BaAgIn2Ga (I4mm); r2SCAN (remark: metallic, and in good metals electrons carry most of the heat); ratio of bulk modulus to shear modulus 1.75; longitudinal speed of sound 3.57 km/s; transverse elastic wave velocity vt 2.03 km/s; Debye velocity 2.26 km/s; Debye temperature TD 227 K; minimum lattice thermal conductivity κ_min 0.48 W/mK
FePt2Cu (I4/mmm); r2SCAN (remark: metallic, and in good metals electrons carry most of the heat); ratio of bulk modulus to shear modulus 2.64; longitudinal speed of sound 4.64 km/s; transverse elastic wave velocity vt 2.33 km/s; Debye velocity 2.61 km/s; Debye temperature TD 325 K; minimum lattice thermal conductivity κ_min 0.90 W/mK
CaAgZn2 (Cmcm); r2SCAN (remark: metallic, and in good metals electrons carry most of the heat); ratio of bulk modulus to shear modulus 2.91; longitudinal speed of sound 3.88 km/s; transverse elastic wave velocity vt 1.88 km/s; Debye velocity 2.11 km/s; Debye temperature TD 233 K; minimum lattice thermal conductivity κ_min 0.58 W/mK
Sm2SiO4Se (Pbcm); r2SCAN; ratio of bulk modulus to shear modulus 1.83; longitudinal speed of sound 5.50 km/s; transverse elastic wave velocity vt 3.09 km/s; Debye velocity 3.44 km/s; Debye temperature TD 416 K; minimum lattice thermal conductivity κ_min 1.1 W/mK
Ba2La4Sb3O2 (I4/mmm); r²SCAN+rVV10 (remark: metallic, and in good metals electrons carry most of the heat); ratio of bulk modulus to shear modulus 1.90; longitudinal speed of sound 3.94 km/s; transverse elastic wave velocity vt 2.19 km/s; Debye velocity 2.44 km/s; Debye temperature TD 233 K; minimum lattice thermal conductivity κ_min 0.48 W/mK
chlorobenzoic acid (C7H5O2Cl) (P-1); r²SCAN+rVV10; ratio of bulk modulus to shear modulus 2.23; longitudinal speed of sound 3.64 km/s; transverse elastic wave velocity vt 1.93 km/s; Debye velocity 2.16 km/s; Debye temperature TD 294 K; minimum lattice thermal conductivity κ_min 0.88 W/mK
HoTiGe (P4/nmm); r2SCAN (remark: metallic, and in good metals electrons carry most of the heat); ratio of bulk modulus to shear modulus 1.56; longitudinal speed of sound 4.80 km/s; transverse elastic wave velocity vt 2.82 km/s; Debye velocity 3.13 km/s; Debye temperature TD 339 K; minimum lattice thermal conductivity κ_min 0.77 W/mK
potassium cuprate(III) (KCuO2) (Cmcm); r2SCAN; ratio of bulk modulus to shear modulus 2.13; longitudinal speed of sound 4.53 km/s; transverse elastic wave velocity vt 2.43 km/s; Debye velocity 2.72 km/s; Debye temperature TD 313 K; minimum lattice thermal conductivity κ_min 0.78 W/mK
Sr6Bi3O (Cmc21); r²SCAN+rVV10 (remark: metallic, and in good metals electrons carry most of the heat); ratio of bulk modulus to shear modulus 2.49; longitudinal speed of sound 2.91 km/s; transverse elastic wave velocity vt 1.49 km/s; Debye velocity 1.67 km/s; Debye temperature TD 146 K; minimum lattice thermal conductivity κ_min 0.28 W/mK
Na-ordered γ-NaCo2O4; r²SCAN+U; ratio of bulk modulus to shear modulus 1.96; longitudinal speed of sound 6.09 km/s; transverse elastic wave velocity vt 3.36 km/s; Debye velocity 3.74 km/s; Debye temperature TD 504 K; minimum lattice thermal conductivity κ_min 1.5 W/mK
ScHfFe4 (F-43m); r2SCAN (remark: metallic, and in good metals electrons carry most of the heat); ratio of bulk modulus to shear modulus 1.62; longitudinal speed of sound 5.42 km/s; transverse elastic wave velocity vt 3.16 km/s; Debye velocity 3.50 km/s; Debye temperature TD 428 K; minimum lattice thermal conductivity κ_min 1.1 W/mK
CuMgP2O7 (P-1); r2SCAN; ratio of bulk modulus to shear modulus 1.94; longitudinal speed of sound 7.49 km/s; transverse elastic wave velocity vt 4.15 km/s; Debye velocity 4.62 km/s; Debye temperature TD 624 K; minimum lattice thermal conductivity κ_min 1.8 W/mK
Ti4TaRu (C2/m); r2SCAN (remark: metallic, and in good metals electrons carry most of the heat); ratio of bulk modulus to shear modulus 2.36; longitudinal speed of sound 5.48 km/s; transverse elastic wave velocity vt 2.85 km/s; Debye velocity 3.19 km/s; Debye temperature TD 375 K; minimum lattice thermal conductivity κ_min 0.97 W/mK
BaCo2F6 (P-31m); r²SCAN+U; ratio of bulk modulus to shear modulus 3.28; longitudinal speed of sound 4.73 km/s; transverse elastic wave velocity vt 2.20 km/s; Debye velocity 2.48 km/s; Debye temperature TD 295 K; minimum lattice thermal conductivity κ_min 0.81 W/mK
CaLaAsSe (R3m); r²SCAN+rVV10; ratio of bulk modulus to shear modulus 1.56; longitudinal speed of sound 4.68 km/s; transverse elastic wave velocity vt 2.75 km/s; Debye velocity 3.05 km/s; Debye temperature TD 299 K; minimum lattice thermal conductivity κ_min 0.61 W/mK
RhIrO4 (I41md); r2SCAN (remark: metallic, and in good metals electrons carry most of the heat); ratio of bulk modulus to shear modulus 2.64; longitudinal speed of sound 6.67 km/s; transverse elastic wave velocity vt 3.35 km/s; Debye velocity 3.76 km/s; Debye temperature TD 511 K; minimum lattice thermal conductivity κ_min 1.6 W/mK
MgRuAl4 (Pmma); r2SCAN (remark: metallic, and in good metals electrons carry most of the heat); ratio of bulk modulus to shear modulus 1.51; longitudinal speed of sound 6.87 km/s; transverse elastic wave velocity vt 4.07 km/s; Debye velocity 4.51 km/s; Debye temperature TD 530 K; minimum lattice thermal conductivity κ_min 1.3 W/mK
Ti2VGa3 (Immm); r2SCAN (remark: metallic, and in good metals electrons carry most of the heat); ratio of bulk modulus to shear modulus 1.85; longitudinal speed of sound 5.73 km/s; transverse elastic wave velocity vt 3.21 km/s; Debye velocity 3.58 km/s; Debye temperature TD 426 K; minimum lattice thermal conductivity κ_min 1.1 W/mK
BiRhTe (Pmn21); r2SCAN (remark: metallic, and in good metals electrons carry most of the heat); ratio of bulk modulus to shear modulus 1.91; longitudinal speed of sound 4.12 km/s; transverse elastic wave velocity vt 2.28 km/s; Debye velocity 2.54 km/s; Debye temperature TD 261 K; minimum lattice thermal conductivity κ_min 0.57 W/mK
Y5ScN6 (C2/m); r2SCAN; ratio of bulk modulus to shear modulus 1.33; longitudinal speed of sound 7.89 km/s; transverse elastic wave velocity vt 4.83 km/s; Debye velocity 5.34 km/s; Debye temperature TD 657 K; minimum lattice thermal conductivity κ_min 1.7 W/mK
Y2NiRhGa4 (Amm2); r2SCAN (remark: metallic, and in good metals electrons carry most of the heat); ratio of bulk modulus to shear modulus 2.30; longitudinal speed of sound 4.70 km/s; transverse elastic wave velocity vt 2.47 km/s; Debye velocity 2.76 km/s; Debye temperature TD 316 K; minimum lattice thermal conductivity κ_min 0.79 W/mK
Sc3Ag2Ga4 (C2/m); r2SCAN (remark: metallic, and in good metals electrons carry most of the heat); ratio of bulk modulus to shear modulus 1.72; longitudinal speed of sound 5.04 km/s; transverse elastic wave velocity vt 2.88 km/s; Debye velocity 3.20 km/s; Debye temperature TD 362 K; minimum lattice thermal conductivity κ_min 0.87 W/mK
V5W2Cr (I4/mmm); r2SCAN (remark: metallic, and in good metals electrons carry most of the heat); ratio of bulk modulus to shear modulus 3.24; longitudinal speed of sound 5.36 km/s; transverse elastic wave velocity vt 2.51 km/s; Debye velocity 2.82 km/s; Debye temperature TD 351 K; minimum lattice thermal conductivity κ_min 1.0 W/mK
GaAl2 (Pnma); r2SCAN (remark: metallic, and in good metals electrons carry most of the heat); ratio of bulk modulus to shear modulus 3.53; longitudinal speed of sound 5.12 km/s; transverse elastic wave velocity vt 2.32 km/s; Debye velocity 2.62 km/s; Debye temperature TD 308 K; minimum lattice thermal conductivity κ_min 0.85 W/mK
LiY2Ti2O5S2 (Immm); r2SCAN (remark: metallic, and in good metals electrons carry most of the heat); ratio of bulk modulus to shear modulus 1.89; longitudinal speed of sound 7.46 km/s; transverse elastic wave velocity vt 4.15 km/s; Debye velocity 4.62 km/s; Debye temperature TD 572 K; minimum lattice thermal conductivity κ_min 1.5 W/mK
La2Ni2Zn (Cmmm); r2SCAN (remark: metallic, and in good metals electrons carry most of the heat); ratio of bulk modulus to shear modulus 3.31; longitudinal speed of sound 3.50 km/s; transverse elastic wave velocity vt 1.62 km/s; Debye velocity 1.83 km/s; Debye temperature TD 196 K; minimum lattice thermal conductivity κ_min 0.49 W/mK
FeRu2Ir9 (P4/mmm); r2SCAN (remark: metallic, and in good metals electrons carry most of the heat); ratio of bulk modulus to shear modulus 1.57; longitudinal speed of sound 5.69 km/s; transverse elastic wave velocity vt 3.34 km/s; Debye velocity 3.70 km/s; Debye temperature TD 458 K; minimum lattice thermal conductivity κ_min 1.2 W/mK
Ti2Se3 (R-3c); r2SCAN; ratio of bulk modulus to shear modulus 1.81; longitudinal speed of sound 5.25 km/s; transverse elastic wave velocity vt 2.96 km/s; Debye velocity 3.29 km/s; Debye temperature TD 356 K; minimum lattice thermal conductivity κ_min 0.82 W/mK
AgSn3Se6 (R3); r²SCAN+rVV10 (remark: metallic, and in good metals electrons carry most of the heat); ratio of bulk modulus to shear modulus 2.71; longitudinal speed of sound 3.50 km/s; transverse elastic wave velocity vt 1.74 km/s; Debye velocity 1.95 km/s; Debye temperature TD 197 K; minimum lattice thermal conductivity κ_min 0.44 W/mK
Na6MnTe4 (P63mc); r²SCAN+rVV10; ratio of bulk modulus to shear modulus 2.64; longitudinal speed of sound 3.09 km/s; transverse elastic wave velocity vt 1.55 km/s; Debye velocity 1.74 km/s; Debye temperature TD 166 K; minimum lattice thermal conductivity κ_min 0.36 W/mK
La3Ga4 (Immm); r2SCAN (remark: metallic, and in good metals electrons carry most of the heat); ratio of bulk modulus to shear modulus 1.64; longitudinal speed of sound 4.02 km/s; transverse elastic wave velocity vt 2.33 km/s; Debye velocity 2.59 km/s; Debye temperature TD 259 K; minimum lattice thermal conductivity κ_min 0.55 W/mK
BaGa2SiS6 (P1); r2SCAN; ratio of bulk modulus to shear modulus 1.84; longitudinal speed of sound 4.22 km/s; transverse elastic wave velocity vt 2.37 km/s; Debye velocity 2.64 km/s; Debye temperature TD 275 K; minimum lattice thermal conductivity κ_min 0.61 W/mK